Computed values

rhombohedral KPuS$_2$ [R$\bar{3}$m] / r2SCAN+rVV10 / abs(m$_{spin}$) on Pu (SOC): 4.56 μ_B / total spin magnetic moment with spin-orbit coupling: 4.85 μB per formula unit
tetragonal CoPdPt$_2$ [P4/mmm] / r²SCAN / abs(m$_{spin}$) on Co (SOC): 2.24 μ_B / abs(m$_{spin}$) on Pd (SOC): 0.21 μ_B / abs(m$_{spin}$) on Pt (SOC): 0.35 μ_B / total spin magnetic moment with spin-orbit coupling: 2.99 μB per formula unit
monoclinic Tl$_2$MgNpS$_4$ [P2/m] / r2SCAN+rVV10 / abs(m$_{spin}$) on Np (SOC): 2.77 μ_B
rhombohedral K$_4$PaU$_3$Se$_8$ [R$\bar{3}$m] / r2SCAN+rVV10 / abs(m$_{spin}$) on Pa (SOC): 1.17 μ_B / abs(m$_{spin}$) on U (SOC): 2.51 μ_B / total spin magnetic moment with spin-orbit coupling: 10.59 μB per formula unit
cubic HfCoNiZn [F$\bar{4}$3m] / r²SCAN / abs(m$_{spin}$) on Co (SOC): 1.39 μ_B / abs(m$_{spin}$) on Ni (SOC): 0.22 μ_B
K3TlU2Te6 [C2/m] / r2SCAN+rVV10 / abs(m$_{spin}$) on U (SOC): 1.99 μ_B
monoclinic MnUSe$_4$ [P2/m] / r2SCAN+rVV10 / abs(m$_{spin}$) on Mn (SOC): 3.85 μ_B / abs(m$_{spin}$) on U (SOC): 1.36 μ_B / abs(m$_{spin}$) on Se (SOC): 0.13 μ_B / total spin magnetic moment with spin-orbit coupling: 4.94 μB per formula unit
orthorhombic LiCaUS$_4$ [Imma] / r2SCAN+rVV10 / abs(m$_{spin}$) on U (SOC): 1.08 μ_B
monoclinic Ta$_2$CoNi$_6$ [C2/m] / r²SCAN / abs(m$_{spin}$) on Co (SOC): 0.83 μ_B
tetragonal CoIr$_5$Al$_4$ [P4/mmm] / r²SCAN / abs(m$_{spin}$) on Co (SOC): 2.20 μ_B
NiRuSb4 [P2/m] / r²SCAN / abs(m$_{spin}$) on Ru (SOC): 0.40 μ_B
rhombohedral K$_6$NpO$_6$ [R$\bar{3}$] / r²SCAN / abs(m$_{spin}$) on Np (SOC): 0.98 μ_B / total spin magnetic moment with spin-orbit coupling: 0.95 μB per formula unit
orthorhombic TlSr$_2$YCu$_2$O$_7$ [Pmm2] / r²SCAN / abs(m$_{spin}$) on Cu (SOC): 0.49 μ_B
hexagonal Ti$_2$RhAuAl$_2$ [P$\bar{6}$m2] / r²SCAN / abs(m$_{spin}$) on Ti (SOC): 0.47 μ_B
V3TeI4Cl3 [Cm] / r2SCAN+U+rVV10 / abs(m$_{spin}$) on Te (SOC): 0.27 μ_B / total spin magnetic moment with spin-orbit coupling: 6.04 μB per formula unit
monoclinic K$_2$TlUCl$_6$ [C2/m] / r2SCAN+U / abs(m$_{spin}$) on U (SOC): 2.59 μ_B / total spin magnetic moment with spin-orbit coupling: 2.90 μB per formula unit